Simulation summary

## Hf₂VSnS₈ in P2/m, No. 10, 2D sheet, 1 layer
PBEsol+DMFT results
electronic heat capacity coefficient γ: 34.51 mJ/(mol K²)

## Ni3AuAl2 in P6/mmm, on the lattice of Ni3AuIn2
PBEsol+DMFT results
electronic heat capacity coefficient γ: 16.920 mJ/(mol K²)

## Cu3Au-type TiIr₃
PBEsol+DMFT results
electronic heat capacity coefficient γ: 7.116 mJ/(mol K²)

## Ti₃Cu₄ in I4/mmm, No. 139
PBEsol+DMFT results
electronic heat capacity coefficient γ: 16.296 mJ/(mol K²)

## VCo₃Al₂ in P4/mmm, No. 123, +2.4% uniaxial strain along [001], other dimensions held
PBEsol+DMFT results
electronic heat capacity coefficient γ: 31.488 mJ/(mol K²)

## V₅MoFe₄ in P4/mmm, No. 123
PBEsol+DMFT results
electronic heat capacity coefficient γ: 62.82 mJ/(mol K²)

## ordered Zr₀.₅Ti₀.₅NiGe₂ in P4mm, No. 99
PBEsol+DMFT results
electronic heat capacity coefficient γ: 6.632 mJ/(mol K²)

## ZrTi₂Co₃Cu₆ in Fmmm, No. 69
PBEsol+DMFT results
electronic heat capacity coefficient γ: 10.96 mJ/(mol K²)

## ordered Hf₀.₅Zr₀.₅IrCoTl in P-4m2, No. 115
PBEsol+DMFT results
electronic heat capacity coefficient γ: 28.324 mJ/(mol K²)

## Hf₂FeCoNi₂GaAl in Pmm2, No. 25
PBEsol+DMFT results
electronic heat capacity coefficient γ: 22.648 mJ/(mol K²)

## Ir₄Co in R-3m, No. 166
PBEsol+DMFT results
electronic heat capacity coefficient γ: 24.620 mJ/(mol K²)

## Ni2SiS4 in Fd-3m
PBEsol+DMFT results
remark: doubtful: the run may have ended in a false, metastable or unconverged electronic or spin state
electronic heat capacity coefficient γ: 40.194 mJ/(mol K²)